DFT results

When MgMnTeO6 [P-31c] is calculated with r2SCAN+U, the CBM effective mass is 4.20 m0.
We ran r2SCAN+U on Li4NiWO6 [C2] and found that its CBM effective mass is 2.60 m0.
We ran DFT (r2SCAN) on Li4CeO4 [Cmcm] and found that its CBM effective mass is 23.00 m0.
We ran TASK on ordered Mg0.5Zn0.5Se [R3m] ((10-10) biaxial strain, ε = +2.4%) and found that its CBM effective mass is 0.21 m0.
When KAsF6 [R-3m] is calculated with DFT (r2SCAN), the CBM effective mass is 0.89 m0.
We ran HSE12s on CdPbSe2 [Pmc21] and found that its CBM effective mass is 0.48 m0.
When CsKLaBiSe4 [P2/m] is calculated with r2SCAN+D3(BJ) (remark: doubtful), the CBM effective mass is 0.33 m0.
We ran BEEF-vdW on C8H8OSe2 [P-1] (at 0.5 GPa) (remark: doubtful) and found that its CBM effective mass is 5.62 m0.
We ran r2SCAN+U+rVV10 on Na3VCl6 [C2] and found that its CBM effective mass is 12.00 m0.
We ran DFT (r2SCAN) on SrGeS2 [Pm] and found that its CBM effective mass is 0.46 m0.
When tetragonal La2CoO4 [I4/mmm] is calculated with r2SCAN+U, the CBM effective mass is 0.58 m0.
We ran r2SCAN+rVV10 on C14H6Br2S4 [P21/c] and found that its CBM effective mass is 4.50 m0.